With r²SCAN, we obtain for Al1 O6 Ta2 (space group P42/mnm, No. 136) a volume of the unit cell (Z = 2) of 192.6 Å³ and a volume per atom of 10.70 Å³.
Calculations on La4NiN (space group Cmcm) with r²SCAN yield a volume of the unit cell of 631.4 Å³, a number of atoms in the cell of 24 and a volume per atom of 26.31 Å³.